First-principles data

Crystal & Space group & Functional & Result \\
\hline
In2SbP & I-42d & HSE06 hybrid DFT & E (HSE06) 74 GPa; HSE06 shear modulus G 29 GPa; incompressibility 55.2 GPa \\
Cd1 S3 Zn2 & I-4m2 & SCAN & harmonic mean of the directional hole effective masses 0.393 m_e \\